First-principles data

## NiPRh (F$\bar{4}$3m, #216)
r²SCAN results
conventional cell volume: 154.6 Å³
number of formula units Z: 4

## MgGeAl2In2Te8 (Cm)
GGA-PBEsol results
conventional cell volume: 849.6 Å³
number of formula units Z: 2

## Ag$_4$GaLa$_2$Pb (R$\bar{3}$m, #166)
PET-OMat-S (machine-learned potential) results
unit cell volume (hexagonal axes, Z = 3): 567.6 Å³

## wurtzite AlAs (P63mc)
GGA-PBE results
cell volume V (Z = 2): 94.33 Å³

## NbO$_8$Sr$_6$ (Fm$\bar{3}$m, #225)
r²SCAN results
cell volume V (60 atoms): 1030 Å³

## CuY$_3$ (P4/mmm, #123)
PET-OMat-S (machine-learned potential) results
volume of the unit cell (Z = 1): 107.1 Å³
volume per atom: 26.78 Å³

## N$_2$VW (Pmma, #51)
PET-OMat-S (machine-learned potential) results
cell volume: 76.31 Å³
number of formula units Z: 2
volume per atom: 9.539 Å³

## Ba$_2$OTe (Cmcm, #63)
r2SCAN+rVV10 results
volume of the conventional unit cell (Z = 4): 529.9 Å³

## MgS$_3$Zn$_2$ (Imm2, #44)
r²SCAN results
unit cell volume (12 atoms): 247.0 Å³
volume per atom: 20.58 Å³

## SbTeY (P4/nmm, #129)
r²SCAN results
conventional cell volume (6 atoms): 169.9 Å³
volume per atom: 28.32 Å³

## HfS$_2$Se$_2$Sn (P$\bar{3}$m1, #164)
rev-vdW-DF2 results
volume of the unit cell: 289.0 Å³
number of atoms in the cell: 12
volume per atom: 24.09 Å³

## Br$_6$CdCe (C2/m, #12)
r2SCAN+rVV10 results
conventional cell volume: 516.8 Å³
number of atoms in the cell: 16

## Ca$_4$Mg (I4/m, #87)
GGA-PBEsol results
unit-cell volume: 367.5 Å³
number of atoms in the cell: 10

## TaNb3N4 (R-3m)
r²SCAN results
unit cell volume (hexagonal axes): 257.1 Å³
number of atoms in the cell: 24

## AsGa$_3$P$_2$ (I$\bar{4}$m2, #119)
PET-OMAD-S (machine-learned potential) results
volume of the unit cell: 251.2 Å³
number of formula units Z: 2

## CNTi$_2$ (P3m1, #156)
r²SCAN results
conventional cell volume (Z = 3): 118.1 Å³

## GeN$_8$Si$_5$ (Pm, #6)
PET-OMAD-S (machine-learned potential) results
unit cell volume: 151.0 Å³
number of formula units Z: 1

## MgOY$_3$ (Pm$\bar{3}$m, #221)
GGA-PBEsol results
unit cell volume: 109.1 Å³
number of atoms in the cell: 5

## low-pressure magnesium boronitride
GGA-PBE results
unit cell volume (Z = 2): 177.5 Å³

## NaMgCoH4 (I4mm)
r²SCAN results
volume of the conventional unit cell: 128.9 Å³
number of formula units Z: 2
volume per atom: 9.210 Å³

## RuCoSi2 (P4/mmm)
TPSS results
volume of the conventional unit cell (4 atoms): 45.98 Å³
volume per atom: 11.50 Å³

## CdCN$_2$ (cadmium carbodiimide) (I$\bar{4}$m2, #119)
HSE results
unit-cell volume: 135.6 Å³
number of atoms in the cell: 8

## WGe$_2$ (tungsten digermanide) (Pnma, #62)
GGA-PBEsol results
volume of the conventional unit cell: 186.9 Å³
number of formula units Z: 4

## CaSbTe$_3$ (R$\bar{3}$, #148)
DFT-LDA results
unit cell volume (hexagonal axes, 30 atoms): 1003 Å³
volume per atom: 33.43 Å³

## ordered Sc$_{0.6}$In$_{0.4}$N (R$\bar{3}$m, #166)
r²SCAN results
unit cell volume (hexagonal axes, 30 atoms): 359.1 Å³

## double perovskite La$_2$O$_6$PtZn
GGA-PBE results
unit cell volume: 260.0 Å³
number of formula units Z: 2

## zirconium sulfocarbide MAX phase
r²SCAN results
cell volume V (8 atoms): 124.1 Å³

## CoSi$_2$Sm (Cmcm, #63)
r²SCAN results
unit cell volume (16 atoms): 266.6 Å³
volume per atom: 16.66 Å³

## OsSb2 (Pnnm)
GGA-PBEsol results
unit cell volume: 127.7 Å³
number of atoms in the cell: 6
volume per atom: 21.28 Å³

## PtAg3 (Pm-3m)
r²SCAN results
volume of the unit cell (Z = 1): 66.49 Å³

## Ag$_3$Ba$_2$O$_6$Y (P4/mmm, #123)
SevenNet-l3i5 (machine-learned potential) results
unit cell volume (12 atoms): 212.0 Å³

## AlGaP$_2$ (P$\bar{4}$m2, #115)
r²SCAN results
unit cell volume: 82.30 Å³
number of formula units Z: 1